[HSE06] rhombohedral RbInSbH in No. 160: volume of the unit cell (hexagonal axes) = 371.0 Å³, number of formula units Z = 3
[WC] cubic MgAu2Sn in No. 225: volume of the unit cell = 307.4 Å³, number of atoms in the cell = 16, volume per atom = 19.21 Å³
[HSE06] NiAg4 in Immm: volume of the unit cell = 162.0 Å³, number of atoms in the cell = 10
[MACE-MPA-0 (machine-learned potential)] rhombohedral Sc2Ni3Cu3 in No. 155: volume of the unit cell (hexagonal axes, Z = 3) = 333.3 Å³